With r2SCAN+rVV10, we obtain for C14H8Br2 (No. 4) a bulk elastic modulus of 13 GPa.
Calculations on PtBaAs2 (No. 63) with r2SCAN yield a calculated band gap Eg of 0.00 eV.
Calculations on a (0001) slab of ScY3Ca3S8 (No. 166) (top layer half a plane of Ca, then S) with r2SCAN yield a surface formation energy of 0.93 J m⁻².
With r2SCAN+rVV10, we obtain for CaInBi4 (Cmcm) a CIE L* of 90, a CIELAB a* of 0.00, a CIELAB b* of 7 and a CIELAB chroma C* of 7.
With HSE06, we obtain for Zn6HgCdTe8 (No. 8) (-3% [010] uniaxial strain) a calculated Eg (direct) of 1.401 eV.
Calculations on Ag2SrSiTe4 (No. 23) with HSE06 yield an electron effective mass m* of 0.33 m0.
Calculations on Zn4AsNBr2 (No. 82) with HSE06 yield a calculated min. direct gap of 2.26 eV and a calculated band-gap energy (incl. SOC) of 2.18 eV.
With r2SCAN, we obtain for YSc5N6 (C2/m) a vib. free energy (50 K) of 67 meV atom⁻¹, a vib. free energy (100 K) of 66 meV atom⁻¹, a vib. free energy (200 K) of 60 meV atom⁻¹, a vib. free energy (298 K) of 47 meV atom⁻¹, a vib. free energy (600 K) of -31 meV atom⁻¹ and a vib. free energy (1000 K) of -189 meV atom⁻¹.
Calculations on aluminium monoxycarbide (No. 166) with PBEsol yield an electron effective mass m* of 0.28 m0.
Calculations on holes in RbAsO2 (Pbcm) with r2SCAN with spin–orbit coupling (remark: The holes are so heavy that they may hop rather than move in bands, which the calculation assumes) yield a thermoelectric power at 900 K and a carrier density of 1e+18 cm⁻³ of 851 μV/K, a thermoelectric power at 900 K and a carrier density of 1e+19 cm⁻³ of 652 μV/K, a thermoelectric power at 900 K and a carrier density of 1e+20 cm⁻³ of 454 μV/K and a thermoelectric power at 900 K and a carrier density of 1e+21 cm⁻³ of 255 μV/K.
Calculations on AuAgY2O4 (No. 187) with r2SCAN yield a stiffness coefficient c11 of 179 GPa, a stiffness coefficient c12 of 65.0 GPa, a stiffness coefficient c13 of 87.5 GPa, a stiffness coefficient c33 of 275 GPa and a stiffness coefficient c44 of 8.6 GPa.
With r2SCAN+U, we obtain for PdNiAgO4 (No. 74) a m(Ag) of -0.14 μ_B and a m(Ni) of 1.33 μ_B.
With HSE06, we obtain for interstitial Ti in amorphous ZrO2 (mean over sites) (remark: this method missed its lab check; a learned potential made the glass; only 2 of 6 sites gave a value) a vertical (Franck–Condon) 0 → +1 transition level above the VBM of 3.79 eV and an E_CBM − ε_vert(0→+1) of 1.43 eV.
With r2SCAN+rVV10 with HSE06 band edges, we obtain for a V_Zn center in Zn2CdMgSe4 (No. 121) (remark: further charges may be stable) an ε(2+/0) − Ev of 0.36 eV, an Ec − ε(2+/0) of 2.08 eV, an ε(-/2-) − Ev of 1.24 eV and an Ec − ε(-/2-) of 1.20 eV.
Calculations on Al2Au2SeS3 (No. 1) with r2SCAN yield a calculated band gap Eg of 0.96 eV.
Calculations on trichromium tetroxide (No. 141) with r2SCAN+U yield a largest altermagnetic splitting between spin-up and spin-down bands of 0.14 eV and an average altermagnetic (AM) splitting of opposite-spin bands of 0.030 eV.
Calculations on a Fe_Zn center in wurtzite-kesterite ZnAg2SiS4 with r2SCAN with HSE06 band edges yield a no. of unpaired e⁻ (charge +1) of 5, a no. of unpaired e⁻ (charge 0) of 4 and a no. of unpaired e⁻ (charge -1) of 3.
Calculations on NiPt9Ga2 (P4/mmm) with r2SCAN yield an enthalpy of formation of -0.31 eV atom⁻¹.
Calculations on rhombohedral perovskite AlBiO3 (-1.2% [11-20] uniaxial strain) with PBEsol yield a calculated Eg (direct) of 2.830 eV.
Calculations on germanium monoselenide (No. 186) with HSE06 yield a calculated band gap Eg of 0.00 eV. Measurements on GeSe (orthorhombic, Pnma) find a band gap of 1.16 eV.
Calculations on PdCrBr6 (C2/m) with r2SCAN+U+rVV10 yield a conduction-band effective mass at 10° from the c axis of 2.9 m0 and an electron effective mass at 10° from the normal to the bc plane of 11 m0.
With r2SCAN, we obtain for Ir5FeNb2 (No. 38) a Fermi-level density of states g(EF) in the presence of SOC of 0.58 per eV per atom and an E_coh with spin-orbit coupling of 6.70 eV atom⁻¹.
Calculations on AlCu2LaS4 (No. 23) with r2SCAN yield a Bader partial charge averaged over La sites of 1.97 e, a Bader partial charge averaged over Cu sites of 0.46 e, a Bader partial charge averaged over Al sites of 2.35 e and a Bader partial charge averaged over S sites of -1.31 e.
With r2SCAN, we obtain for BiCo6Y12 (No. 204) a Co spin moment magnitude (with SOC) of 0.95 μ_B and a total spin moment (SOC included) of 1.12 μB per formula unit.
Calculations on C4H10Cl4MoO2 (No. 9) with r2SCAN+rVV10 yield an effective hole mass along a direction 6° from the a axis of 21 m0.
Calculations on GaIn3Na4S8 (No. 166) with r2SCAN yield a basal-plane hole effective mass of 0.62 m0 and a mh* (∥ c) of 8.2 m0.
Calculations on TaMoZn4 (F-43m) with rMS-RPBEl yield an enthalpy of formation of -0.08 eV atom⁻¹.
With BLYP, we obtain for 1T-platinum(IV) sulfide (remark: it relaxed far from the starting structure; the highest polar mode's) a TO phonon frequency at Γ of 303 cm⁻¹.
With r2SCAN, we obtain for MnFe3Si4 (R3) a bulk elastic modulus of 210 GPa.
With r2SCAN+U and HSE06, we obtain for MgV2O4 (C2/c) an electronic dielectric constant of 4.50, an ionic dielectric constant of 8.68, a refractive index of 2.12, a birefringence of 0.106, a reflectivity below the band gap of 0.129 and an αe of 9.56 Å³ per formula unit.
With r2SCAN+rVV10, we obtain for Sr4Pd3Bi8 (P-4m2) an interband contribution to ε2 at 3 eV of 4.8 and an interband contribution to ε2 at 5 eV of 6.7.
With PET-MAD-S 1.6 (machine-learned potential), we obtain for AlZnCa (No. 189) a lowest zone-center optical phonon frequency (negative if imaginary) of 100.2 cm⁻¹.